Within r2SCAN+U shifted to the HSE06 gap, Mn(VO)2(PO4)2·4H2O (I4/m) is found to have an ordinary index no at 589 nm (E ⊥ c) of 1.66 and a real part of the refractive index for E ∥ c at 589 nm of 1.88.
U3RaK4O12 (R-3m, no. 166) was studied in r2SCAN shifted to the HSE06 gap, where its ordinary index no at 589 nm (E ⊥ c) equals 1.97 and its real part of the refractive index for E ∥ c at 589 nm equals 1.94.
Within r2SCAN+U+rVV10 shifted to the HSE06 gap, TiCs2I5 (I4mm, no. 107) is found to have an ordinary index no at 589 nm (E ⊥ c) of 1.98 and a real part of the refractive index for E ∥ c at 589 nm of 1.99.
Within r2SCAN+rVV10 shifted to the HSE06 gap, RbEu2Br5 (I4/mcm) is found to have an ordinary index no at 589 nm (E ⊥ c) of 1.89 and a real part of the refractive index for E ∥ c at 589 nm of 1.82.
Fe2Y2Ba4O11 (Pmc21, no. 26) was studied in r2SCAN+U shifted to the HSE06 gap, where its refractive index along the a axis at 589 nm equals 2.38, its index of refraction along b at a wavelength of 589 nm equals 2.23 and its real part of the refractive index for E ∥ c at 589 nm equals 2.37.
Within r2SCAN+rVV10 shifted to the HSE06 gap, K3NaTl2Br6 (C2/m) is found to have a n(589 nm) nearly ⊥ ab of 1.86, an index of refraction along b at a wavelength of 589 nm of 1.87 and a refractive index n at 5° from [100] (λ = 589 nm) of 1.87.
Within r2SCAN+rVV10 shifted to the HSE06 gap, C17H16O2S (P-1) is found to have a refractive index n at 28° from [100] (λ = 589 nm) of 1.71, a n(589 nm) at 60° from c of 1.85 and a refractive index at 589 nm for light polarized at 22° to b of 2.07.
Within r2SCAN+rVV10 shifted to the HSE06 gap, C16H12CdN10S2 (P-1, no. 2) is found to have a refractive index at 589 nm for light polarized at 35° to b of 1.61, a refractive index n at 49° from [100] (λ = 589 nm) of 1.93 and a refractive index n at 45° from [100] (λ = 589 nm) of 2.01.